DFT results

Compound & Space group & System & Functional & Result \\
\hline
NiIn3(100) surface & P4_2/mnm, no. 136 & 6.8 Å thick film & DFT (PBEsol) & density of electronic states g(E) within roughly 0.2 eV on either side of the Fermi level 0.718 states/eV per atom \\
La2Rh3PdSi4 & P-4m2, no. 115 & - & r2SCAN meta-GGA & Vzz at the La nucleus 5.52 ×10²¹ V/m²; EFG asymmetry parameter η at the La site 0.24; La quadrupolar coupling constant CQ (absolute value) 27.5 MHz; maximum lanthanum nuclear quadrupole resonance (NQR) frequency 5.86 MHz; Vzz at the Pd nucleus 4.34 ×10²¹ V/m²; EFG asymmetry parameter η at the Pd site 0.00 \\
double perovskite NaCa2IO6 & - & - & r2SCAN meta-GGA & Raman shift of the strongest line 716 1/cm; strongest Raman peak area as % of total spectral area 62; absolute Raman scattering efficiency of the strongest line 270 ×10⁻⁹ per cm per sr; Raman efficiency summed over all modes 440 ×10⁻⁹ per cm per sr; average electronic dielectric constant 3.16 \\
orthorhombic YScO3 (100) on top of cubic Ge (110), coincidence cell 2 & - & - & r²SCAN+rVV10 & work of separation W_sep 1.37 J/m2; closest atomic contact across the interface 1.92 angstrom; interface dipole (ID) -1.42 eV \\
MnSc2Se2S2 & Imma, no. 74 & - & r2SCAN meta-GGA & net magnetization 0.00 μB/atom \\
TaNb6Rh2 & C2/m, no. 12 & - & r2SCAN meta-GGA & ε2 at 3 eV excluding the intraband (Drude) term 17; ε2 at 5 eV excluding the intraband (Drude) term 15 \\
Na2RuTeO6 & R3, no. 146 & - & r2SCAN meta-GGA & Ru magnetic moment 1.17 Bohr magnetons \\
Ti3Mo2Al & P4/mmm, no. 123 & - & TPSS & calculated bandgap 0.00 eV \\